First-principles data

With DFT-r2SCAN, we obtain for TiIrPdAl in I-4m2 an energy above hull (E_hull) of 27 meV/atom, an E_coh of 5.79 eV atom⁻¹, a density of states at the Fermi level of 0.29 per eV per atom, an unrenormalised electronic heat capacity coefficient of 2.76 mJ/(mol K²), a crystallographic density Dx of 10.69 g/cm^3 and a spin-orbit-corrected formation energy per atom of -0.907 eV atom⁻¹.
With r²SCAN+rVV10, we obtain for Ba₂ZnSnN in P2₁/m an energy above hull (E_hull) of 41 meV/atom, an E_coh of 3.54 eV atom⁻¹, a density of states at the Fermi level of 0.32 per eV per atom, an unrenormalised electronic heat capacity coefficient of 3.75 mJ/(mol K²), a crystallographic density Dx of 5.45 g/cm^3 and a spin-orbit-corrected formation energy per atom of -0.660 eV atom⁻¹.
Calculations on Ni2ZnIn in Fm-3m with DFT-r2SCAN yield an energy above hull (E_hull) of 82 meV/atom, an E_coh of 3.45 eV atom⁻¹, a density of states at the Fermi level of 0.51 per eV per atom, an unrenormalised electronic heat capacity coefficient of 4.80 mJ/(mol K²) and a crystallographic density Dx of 9.24 g/cm^3.
With DFT-r2SCAN, we obtain for CePt₂In₂ in P2₁/m an energy above hull (E_hull) of 0.0 meV/atom, an E_coh of 4.94 eV atom⁻¹, a density of states at the Fermi level of 0.66 per eV per atom, an unrenormalised electronic heat capacity coefficient of 7.80 mJ/(mol K²), a crystallographic density Dx of 11.95 g/cm^3 and a spin-orbit-corrected formation energy per atom of -0.886 eV atom⁻¹.
Calculations on YMnCoSi₂ in I4̄m2 with DFT-r2SCAN yield an energy above hull (E_hull) of 22 meV/atom, an E_coh of 4.96 eV atom⁻¹, a density of states at the Fermi level of 0.52 per eV per atom, an unrenormalised electronic heat capacity coefficient of 6.15 mJ/(mol K²) and a crystallographic density Dx of 5.59 g/cm^3.
Calculations on Ca₂HfPt₇P₃ in I4̄m2 with DFT-r2SCAN yield an energy above hull (E_hull) of 0.0 meV/atom, an E_coh of 5.78 eV atom⁻¹, a density of states at the Fermi level of 0.32 per eV per atom, an unrenormalised electronic heat capacity coefficient of 9.8 mJ/(mol K²), a crystallographic density Dx of 12.76 g/cm^3 and a spin-orbit-corrected formation energy per atom of -1.099 eV atom⁻¹.
Calculations on Na₂CrRh₂Se₆ in C2/m with DFT-r2SCAN yield an energy above hull (E_hull) of 58 meV/atom, an E_coh of 3.68 eV atom⁻¹, a density of states at the Fermi level of 0.57 per eV per atom, an unrenormalised electronic heat capacity coefficient of 14.7 mJ/(mol K²) and a crystallographic density Dx of 5.33 g/cm^3.
Calculations on BaNi₂Zn₉ in I4₁/amd with DFT-r2SCAN yield an energy above hull (E_hull) of 25 meV/atom, an E_coh of 2.27 eV atom⁻¹, a density of states at the Fermi level of 0.56 per eV per atom, an unrenormalised electronic heat capacity coefficient of 15.8 mJ/(mol K²) and a crystallographic density Dx of 7.39 g/cm^3.